W2PbSrS8 in I-4, No. 82 by DFT (r2SCAN) → unit cell volume (Z = 2) 625.7 Å³
NiMoW2 in P4/mmm, No. 123 by PET-OMat-S (machine-learned potential) → unit cell volume (Z = 1) 58.93 Å³, volume per atom 14.73 Å³
PbBaF6 in R-3, No. 148 by DFT (r2SCAN) → unit cell volume (hexagonal axes, 24 atoms) 361.2 Å³
K2AuBr4 in P4/mmm by vdW-DF3-opt1 → unit cell volume (7 atoms) 223.0 Å³
Ag by EAM (force field) → unit cell volume 68.42 Å³, number of atoms in the cell 4
ZnSe in Fm-3m, No. 225 by PET-OMat-S (machine-learned potential) → unit cell volume 155.8 Å³, number of atoms in the cell 8
1T-TiTe2 in P-3m1 by rVV10 → unit cell volume 84.51 Å³, number of atoms in the cell 3
Rb3Cs3H3Br2Cl in Cm, No. 8 by DFT (PBEsol) → unit cell volume (Z = 2) 842.4 Å³